Simulation summary

We ran r²SCAN+rVV10 on BiBaNa (space group P6̄2m, no. 189) and found that its frequency of the highest phonon mode is 175 1/cm, its average phonon frequency is 93 1/cm, its T_D derived from the average phonon frequency is 178 K, its max. phononic bandgap width is 13 1/cm, its phonon zero-point energy E_ZP is 17.3 meV/atom and its constant-volume specific heat capacity at 298 K is 0.199 kJ/(kg K). When KBr₂F₈ (space group C2/m, no. 12) is calculated with r²SCAN+rVV10 (remark: has imaginary modes; may be too low, without LO-TO splitting), the frequency of the highest phonon mode is 607 1/cm. When wollastonite (calcium metasilicate) (space group P1̄, no. 2) is calculated with r2SCAN, the frequency of the highest phonon mode is 1135 1/cm, the highest LO phonon frequency at Γ is 1135 1/cm, the average phonon frequency is 458 1/cm, the T_D derived from the average phonon frequency is 879 K, the max. phononic bandgap width is 151 1/cm and the phonon zero-point energy E_ZP is 85.2 meV/atom. As measured, it has a Debye temperature of 594 K (wollastonite, from elastic constants). When TiCr₃Cu₂S₈ (space group R3̄m, no. 166) is calculated with r2SCAN, the frequency of the highest phonon mode is 394 1/cm, the average phonon frequency is 235 1/cm, the T_D derived from the average phonon frequency is 451 K, the max. phononic bandgap width is 16 1/cm, the phonon zero-point energy E_ZP is 43.7 meV/atom and the constant-volume specific heat capacity at 298 K is 0.528 kJ/(kg K).